Calculated properties

crystal & space group & functional & result \\
\hline
monoclinic Y5ScSe3S3 & Cm & DFT-HSE06 & cell volume (Z = 2) 525.4 Å³; volume per atom 21.89 Å³ \\
monoclinic PtTe5 & P2/m & r2SCAN+rVV10 & conventional cell volume (Z = 1) 174.8 Å³ \\
cubic MgHfZn2 & Fm-3m & HSE12 & cell volume 280.2 Å³; number of formula units Z 4 \\
rhombohedral In2Ga2AlP5 & R3m & PET-OMAD-S (machine-learned potential) & unit-cell volume (hexagonal axes) 667.9 Å³; number of formula units Z 3 \\
Ba2TiPbO6 & P4/mmm & MACE-MPA-0 (machine-learned potential) & unit cell volume (10 atoms) 147.5 Å³; volume per atom 14.75 Å³ \\
Ti2AlC MAX phase & P6_3/mmc & PET-OMAD-S (machine-learned potential) & unit cell volume (Z = 2) 108.8 Å³; volume per atom 13.61 Å³ \\
tetragonal NaIrB & P4/nmm & DFT-r2SCAN & unit cell volume 92.10 Å³; number of formula units Z 2 \\
pyrite-type OsO2 & - & DFT-r2SCAN & conventional cell volume 116.2 Å³; number of atoms in the cell 12; volume per atom 9.680 Å³ \\
monoclinic Sc3BC3 & C2/m & DFT-r2SCAN & volume of the unit cell (14 atoms) 172.2 Å³; volume per atom 12.30 Å³ \\
tetragonal SrThAs2 & I4_1/amd & DFT-r2SCAN & volume of the unit cell 469.0 Å³; number of formula units Z 4 \\
MgGa2GeN4 & Amm2 & DFT-r2SCAN & volume of the unit cell 186.8 Å³; number of atoms in the cell 16 \\
wolframite-type ZnWO4 & - & SevenNet-0 (machine-learned potential) & conventional cell volume (12 atoms) 138.7 Å³ \\